First-principles data

formula	space group	functional	remark	result
PdIn7V8O32	P-1	HSE06	the magnetic order is undecided	total spin moment per formula unit 1.00 μB
Cu2CdSiTe4	Pmn21	r2SCAN+rVV10	-	net moment per formula unit 0.00 μB
CHfV	P3m1, #156	PBEsol	-	net magnetic moment 0.40 μB/formula unit
AgInMg$_{2}$S$_{4}$	Cm, #8	r2SCAN	-	total magnetic moment 0.00 μB per formula unit
MnGe	P63/mmc	r2SCAN	-	magnetic moment 3.1 μB/formula unit
KO$_{5}$SiTa	P4$_{1}$, #76	r2SCAN	-	magnetic moment 0.00 μB/formula unit
HfS$_{4}$Sn$_{2}$	C2/m, #12	r2SCAN+rVV10	-	total magnetic moment per formula unit 0.00 μB
CaF$_{4}$Mg	Cmc2$_{1}$, #36	r2SCAN	-	magnetic moment 0.00 μB per formula unit
AsCuOTm	P4/nmm, #129	r2SCAN	4f moments left out	total spin moment 0.00 μB/formula unit
Cd$_{3}$PdRb	R$\bar{3}$m, #166	r2SCAN+rVV10	-	magnetic moment per formula unit 0.00 μB
As$_{3}$ScW	Pmn2$_{1}$, #31	r2SCAN+rVV10	-	magnetic moment per formula unit 0.00 μB
Ba$_{2}$Ge$_{3}$Li	P6/mmm, #191	r2SCAN	-	magnetic moment 0.00 μB/formula unit